First-principles data

cristobalite-type boron arsenate, +1.2% equibiaxial strain in (110) by HLE16 → calculated smallest direct gap 5.374 eV
C5Si4Ti in I-4, no. 82 by DFT-r2SCAN (remark: without LO-TO splitting) → top optical phonon 822 cm-1
HfNPtTi2 in P4/mmm, no. 123 by DFT-r2SCAN → interband ε2 (3 eV) 13, interband ε2 (5 eV) 11
ordered InP0.5Sb0.5 in P3m1, no. 156 by BEEF-vdW → energy of formation -0.10 eV/atom
Ca2NbVO6 in P-1 by r2SCAN+U (remark: without LO-TO splitting) → top optical phonon 801 cm-1
CuRu4 in P-3m1, no. 164 by DFT-r2SCAN → shear modulus 145 GPa, Young's modulus 371 GPa
MnSn in P4/nmm, double counting: fixed, bands: r2scan, kelvin: 600 by r2SCAN+DMFT at 600 K with a fixed double counting → magnetic ions' share of the states at the poorer edge of the gap by DMFT, taken as 0 if there is no gap or a wide band sets it 0.00 %
Sc2Te3 (scandium(III) telluride) in P-31c, no. 163 by r2SCAN + SOC (remark: The undoped crystal's own electrons and holes change the coefficient by 10 μV/K or more up to 10¹⁸ per cm³ at 300 K, up to 10¹⁹ at 600 K and up to 10²⁰ at 900 K, and the second set's often at heavier doping and lower temperature too. Those values hang on the gap, and on giving electrons and holes the same relaxation time. r2SCAN usually makes a gap too narrow. HSE06 gives these bands a gap of 0.54 eV) → undoped conductivity over relaxation time (a, 300 K) 0.097 ×10¹⁸ per Ω m s, undoped conductivity over relaxation time (a, 600 K) 1.5 ×10¹⁸ per Ω m s, undoped conductivity over relaxation time (a, 900 K) 4.3 ×10¹⁸ per Ω m s, undoped conductivity over relaxation time (c, 300 K) 0.051 ×10¹⁸ per Ω m s, undoped conductivity over relaxation time (c, 600 K) 1.0 ×10¹⁸ per Ω m s, undoped conductivity over relaxation time (c, 900 K) 3.2 ×10¹⁸ per Ω m s
C2N2O6S2 in C2/c, no. 15, pressurized to 6 GPa by mBEEF (remark: doubtful) → hole mass (harmonic mean over directions) 4.538 m_e
MgAl2S4 (magnesium thioaluminate) in R-3m, no. 166, aluminum vacancy, optimal growth conditions for forming the defect by r2SCAN+rVV10 with HSE06 band edges (remark: further charges may be stable) → formation energy with Fermi level in mid gap 1.46 eV
ordered Sc1.5Al0.5N in P63/mmc, no. 194 by DFT-r2SCAN → mean Bader basin volume (Sc) 10.1 Å³, mean Bader basin volume (Al) 28.4 Å³, mean Bader basin volume (N) 14.3 Å³
CrF6In in C2/m, no. 12 by r2SCAN + SOC → orbital moments (spins along b, Cr) -0.029 μB
C15H18N2 in P-1 by r2SCAN+rVV10 shifted to the HSE06 gap → refractive index at long wavelengths 1.77, electronic permittivity 3.14, refractive index at 589 nm 1.82, birefringence at long wavelengths 0.287, birefringence at 589 nm 0.338, Abbe number 19
CuGa2Pd9 in P4/mmm, no. 123 by DFT-r2SCAN → quadrupole coupling size (Ga) 1.74 MHz, highest NQR line (Ga) 0.870 MHz
AlGaGe2O7 in Cc by DFT-r2SCAN → volume 11.8 Å³/atom
BaAg2Au9 in R-3m by DFT-r2SCAN → nearest neighbours (Au–Au) 2.71 Å, nearest neighbours (Ag–Au) 3.00 Å, nearest neighbours (Ba–Au) 3.25 Å
ordered Ba3In0.5Ga0.5O5 in I-42m, no. 121, +1.5% equibiaxial strain in (001) by DFT-r2SCAN → lowest optical phonon at the zone centre (negative if imaginary) -56.27 cm⁻¹
BiGe3La2Pd4 in P-4m2, no. 115 by DFT-r2SCAN → field gradient Vzz (La) 5.02 ×10²¹ V/m², field gradient's asymmetry (La) 0.33, quadrupole coupling size (La) 25.0 MHz, highest NQR line (La) 5.30 MHz, field gradient Vzz (Bi) -43.6 ×10²¹ V/m², field gradient's asymmetry (Bi) 0.00
inverse Heusler CoFe2Ga by DFT-r2SCAN → shear modulus 58 GPa, Young's modulus 157 GPa
Zr4Rh5Ir in C2/m by DFT-r2SCAN → unscreened plasma energy of free electrons 3.21 eV, least unscreened plasma energy over polarisations 2.81 eV, lowest plasmon 10.94 eV, sunlight absorbed by an opaque piece 44 %, daylight through a 10 nm film 21 %, width of hyperbolic range 0.00 eV
AsCuMg in P4/nmm, no. 129, dysprosium-for-copper substitution by r2SCAN with HSE06 band edges (remark: further charges may be stable; 4f levels left out) → transition level above valence band (+2/+1) 0.18 eV, transition level below conduction band (+2/+1) 0.05 eV, transition level above valence band (+1/0) 0.22 eV, transition level below conduction band (+1/0) 0.01 eV
GeNi2Pt in Cmcm, no. 63 by DFT-r2SCAN → reflectance (450 nm) 47 %, reflectance (550 nm) 54 %, reflectance (633 nm) 58 %, reflectance (650 nm) 58 %
O11Sr4Ti4 in Pmm2, no. 25 by r2SCAN+U → density 4.95 g/cm³
Cu2Rb2S4Ti in P42/mcm, no. 132, magnesium-for-copper substitution by r2SCAN with HSE06 band edges (remark: further charges may be stable) → transition level above valence band (+1/0) 1.65 eV, transition level below conduction band (+1/0) 0.99 eV